Calculated properties

When Sr<sub>2</sub>SnN (Cmcm) is calculated with r2SCAN+rVV10, the CIE L* is 71, the CIELAB a* is 2, the CIELAB b* (+ yellow, − blue) is 6 and the C*<sub>ab</sub> is 6.
We ran BEEF-vdW on Ta<sub>6</sub>O (C2/m) (+2.4% (001) biaxial strain) and found that its density of states within about 0.2 eV of the Fermi energy is 0.533 states/eV per atom, its E(ε) − E(0) is 17.83 meV/atom and its mean in-plane normal stress in the tension-positive convention is 7.105 GPa.
We ran strained cells' stresses (r2SCAN+rVV10) on Ga<sub>2</sub>GeS (I-42d) and found that its longitudinal elastic constant c<sub>l</sub> (input to AMSET) is 119 GPa.
When Ti<sub>3</sub>GeN<sub>2</sub> (P6<sub>3</sub>/mmc) is calculated with PET-MAD-S 1.6 (machine-learned potential), the V/N is 12 Å^3/atom.
When MgHf<sub>2</sub>ZrN<sub>4</sub> (P4/mmm) is calculated with DFT-r2SCAN, the V/N is 11 Å^3/atom.
When K<sub>2</sub>Li<sub>2</sub>Cd<sub>2</sub>Se<sub>3</sub>S (C2) (in the unit cell of Rb<sub>2</sub>Li<sub>2</sub>Cd<sub>2</sub>Se<sub>3</sub>S) is calculated with DFT-r2SCAN, the lowest optical phonon frequency at Γ (imaginary shown as negative) is 41.16 cm^-1, the mean high-frequency relative permittivity is 4.440 and the isotropically averaged refractive index n(λ → ∞) is 2.107.
When a-Si<sub>0.63</sub>B<sub>0.22</sub>Zn<sub>0.15</sub>O<sub>1.74</sub> is calculated with r2SCAN+rVV10 (remark: a learned potential made the glass), the density d is 2.52 g/cm^3.
We ran DFT-PBEsol on TaPt (Pmma) and found that its formation energy from the elements is -0.7 eV per atom.
When MgY2GeN4 (I-42m) is calculated with PET-OMat-S (machine-learned potential) (remark: without LO-TO splitting), the top zone-centre optical mode is 634 cm^-1.
We ran DFT-HSE06 on interstitial Ti in pre-perovskite PbTiO3 (I4/m) (remark: further charges may be stable) and found that its (2+/3+) charge transition level above the VBM is 2.17 eV, its (2+/3+) charge transition level below the CBM is 1.34 eV, its (+/2+) charge transition level above the VBM is 3.03 eV and its (+/2+) charge transition level below the CBM is 0.48 eV.
We ran DFT-HSE06 on LaPdPt<sub>4</sub> (Cmmm) and found that its formation energy from the elements is -0.8 eV per atom.
When the (110) surface of MnFeB (C2/m) is calculated with DFT-r2SCAN, the work function Φ is 4.8 eV.